Simulation summary

r2SCAN meta-GGA run on ZrPtSb in Pnma, orthorhombic finished: convex hull distance ΔE_hull = 184 meV per atom, cohesive energy per atom = 5.47 eV atom⁻¹, N(EF) = 0.69 per eV per atom, unenhanced Sommerfeld coefficient γ = 4.89 mJ/(mol K²), density = 11.21 g/cm3, E_form (SOC) = -0.812 eV atom⁻¹
r2SCAN, quasi-harmonic to first order, at constant pressure, with the electrons' part, if any run on A15 Mo3Sn in Pm-3n finished: constant-pressure heat capacity Cp at 300 K computed with the r2SCAN functional = 96.0 J/(mol K)
r2SCAN meta-GGA run on Sc₁₂Pt₆In in Im-3, cubic finished: convex hull distance ΔE_hull = 139 meV per atom, cohesive energy per atom = 5.36 eV atom⁻¹, N(EF) = 0.74 per eV per atom, unenhanced Sommerfeld coefficient γ = 33.2 mJ/(mol K²), density = 7.50 g/cm3, E_form (SOC) = -0.882 eV atom⁻¹
r2SCAN+rVV10 run on Ta₂NbTe₂S₄ in P3m1, trigonal finished: convex hull distance ΔE_hull = 119 meV per atom, cohesive energy per atom = 5.45 eV atom⁻¹, N(EF) = 0.64 per eV per atom, unenhanced Sommerfeld coefficient γ = 13.59 mJ/(mol K²), density = 6.92 g/cm3, E_form (SOC) = -0.921 eV atom⁻¹
r2SCAN+rVV10 run on Y₂ScZrSb₂ in Immm, orthorhombic finished: convex hull distance ΔE_hull = 27 meV per atom, cohesive energy per atom = 5.05 eV atom⁻¹, N(EF) = 0.76 per eV per atom, unenhanced Sommerfeld coefficient γ = 10.80 mJ/(mol K²), density = 6.05 g/cm3, E_form (SOC) = -0.974 eV atom⁻¹
r2SCAN meta-GGA run on FePd₁₃ in C2/m, monoclinic finished: convex hull distance ΔE_hull = 100 meV per atom, cohesive energy per atom = 4.11 eV atom⁻¹, N(EF) = 1.00 per eV per atom, unenhanced Sommerfeld coefficient γ = 33.2 mJ/(mol K²), density = 11.23 g/cm3
r2SCAN meta-GGA run on Ca₅MgS₆ in C2/m, monoclinic finished: isochoric heat capacity CV at T = 50 K = 48 J/(mol K), isochoric heat capacity CV at T = 100 K = 157 J/(mol K), isochoric heat capacity CV at T = 200 K = 250 J/(mol K), isochoric heat capacity CV at T = 298 K = 275 J/(mol K), isochoric heat capacity CV at T = 600 K = 293 J/(mol K), isochoric heat capacity CV at T = 1000 K = 298 J/(mol K)
r2SCAN meta-GGA run on Ti₆InBi in Pm-3, cubic finished: convex hull distance ΔE_hull = 0.0 meV per atom, cohesive energy per atom = 4.29 eV atom⁻¹, N(EF) = 0.69 per eV per atom, unenhanced Sommerfeld coefficient γ = 13.04 mJ/(mol K²), density = 6.78 g/cm3, E_form (SOC) = -0.179 eV atom⁻¹
r2SCAN+U run on Sr₂Ni(SeO₃)₂Cl₂ in P2₁/c, monoclinic finished: isochoric heat capacity CV at T = 50 K = 69 J/(mol K), isochoric heat capacity CV at T = 100 K = 152 J/(mol K), isochoric heat capacity CV at T = 200 K = 229 J/(mol K), isochoric heat capacity CV at T = 298 K = 265 J/(mol K), isochoric heat capacity CV at T = 600 K = 306 J/(mol K), isochoric heat capacity CV at T = 1000 K = 317 J/(mol K)
r2SCAN meta-GGA run on RhZn₂In in I-4m2, tetragonal finished: convex hull distance ΔE_hull = 94 meV per atom, cohesive energy per atom = 2.99 eV atom⁻¹, N(EF) = 0.28 per eV per atom, unenhanced Sommerfeld coefficient γ = 2.68 mJ/(mol K²), density = 9.45 g/cm3
r2SCAN meta-GGA run on V₁₂AlSn₂Sb in Pmmm, orthorhombic finished: convex hull distance ΔE_hull = 49 meV per atom, cohesive energy per atom = 4.46 eV atom⁻¹, N(EF) = 1.11 per eV per atom, unenhanced Sommerfeld coefficient γ = 41.8 mJ/(mol K²), density = 7.01 g/cm3, E_form (SOC) = -0.163 eV atom⁻¹
r2SCAN meta-GGA run on Nb5Rh6Sn in Cmmm finished: convex hull distance ΔE_hull = 58 meV per atom, cohesive energy per atom = 6.12 eV atom⁻¹, N(EF) = 0.78 per eV per atom, unenhanced Sommerfeld coefficient γ = 22.1 mJ/(mol K²), density = 10.5 g/cm3, E_form (SOC) = -0.446 eV atom⁻¹
r2SCAN meta-GGA run on amorphous Ni55N20Al14B11 (remark: a learned potential made the glass) finished: S_vib at T = 300 K = 2.79 k_B per atom, zero-point vibrational energy (ZPVE) = 59.6 meV per atom
r2SCAN meta-GGA run on TiFe₆Si₅ in Immm, orthorhombic finished: convex hull distance ΔE_hull = 0.0 meV per atom, cohesive energy per atom = 5.04 eV atom⁻¹, N(EF) = 0.04 per eV per atom, unenhanced Sommerfeld coefficient γ = 1.1 mJ/(mol K²), density = 6.90 g/cm3
r2SCAN+U run on Ca2MnIrO6 in C2/m finished: convex hull distance ΔE_hull = 56 meV per atom, N(EF) = 0.13 per eV per atom, unenhanced Sommerfeld coefficient γ = 3.1 mJ/(mol K²), density = 6.30 g/cm3, E_form (SOC) = -2.234 eV atom⁻¹
r2SCAN+rVV10 run on GaSiAsSe in P3m1, trigonal finished: entropy of lattice vibrations at 50 K = 14.4 J/(mol K), entropy of lattice vibrations at 100 K = 41.6 J/(mol K), entropy of lattice vibrations at 200 K = 89.2 J/(mol K), entropy of lattice vibrations at 298 K = 123.2 J/(mol K), entropy of lattice vibrations at 600 K = 189.2 J/(mol K), entropy of lattice vibrations at 1000 K = 239.2 J/(mol K)
r2SCAN+rVV10 run on Ga₂TeSe₂ in Cc, monoclinic finished: entropy of lattice vibrations at 50 K = 31.0 J/(mol K), entropy of lattice vibrations at 100 K = 77.0 J/(mol K), entropy of lattice vibrations at 200 K = 146.5 J/(mol K), entropy of lattice vibrations at 298 K = 192.5 J/(mol K), entropy of lattice vibrations at 600 K = 277.0 J/(mol K), entropy of lattice vibrations at 1000 K = 340.5 J/(mol K)
r2SCAN+rVV10, quasi-harmonic to first order, at constant pressure, with the electrons' part, if any run on Nb₃Te₂ in I4/mmm, tetragonal finished: constant-pressure heat capacity Cp at 300 K computed with the r2SCAN functional = 121.5 J/(mol K)
PBEsol, harmonic run on MnFe₄Si₃ in Amm2, orthorhombic finished: ω_upper/ω_lower for the first phonon band gap (PBEsol, 1 if none) = 1, ZPE (PBEsol) = 49.3 meV per atom, vibrational contribution to the entropy at T = 298 K from DFT-PBEsol = 184.8 J/(mol K)
r2SCAN+U run on V₂O₃F in Amm2, orthorhombic finished: isochoric heat capacity CV at T = 50 K = 7.8 J/(mol K), isochoric heat capacity CV at T = 100 K = 35.4 J/(mol K), isochoric heat capacity CV at T = 200 K = 85.8 J/(mol K), isochoric heat capacity CV at T = 298 K = 112.8 J/(mol K), isochoric heat capacity CV at T = 600 K = 138.6 J/(mol K), isochoric heat capacity CV at T = 1000 K = 145.2 J/(mol K)
r2SCAN meta-GGA run on Mg₂SeTe in I-42d, tetragonal finished: lowest ω_opt(Γ) (< 0 if imaginary) = 67.71 1/cm, average linear thermal expansion coefficient at 300 K = 5.533 ppm/°C, macroscopic Grüneisen parameter at 300 K = 0.559, isobaric heat capacity at 300 K = 93.08 J/(mol K), S(298.15 K) = 140.00 J/(mol K)
r2SCAN meta-GGA run on rock-salt ThP finished: convex hull distance ΔE_hull = 0.0 meV per atom, cohesive energy per atom = 6.40 eV atom⁻¹, N(EF) = 0.60 per eV per atom, unenhanced Sommerfeld coefficient γ = 2.84 mJ/(mol K²), density = 8.64 g/cm3, E_form (SOC) = -1.739 eV atom⁻¹; vs observed: cohesive energy = 1270 kJ/mol (heats of formation), density = 8.813 g/cm³ (X-ray), formation enthalpy = -83.2 kcal/mol (single crystal, 298 K)
PBEsol+DMFT run on CoGaAl in P4₂/mmc, tetragonal, +2% uniaxial strain along [001] finished: coefficient of the T-linear term in the electronic heat capacity = 4.746 mJ/(mol K²)
PET-MAD, harmonic, at constant volume, on a structure that the potential relaxed and DFT didn't run on Sr₄ON₂ in Fd-3m, cubic finished: harmonic vibrational heat capacity at T = 298 K using a machine-learning force field (MLFF) = 158.2 J/(mol K)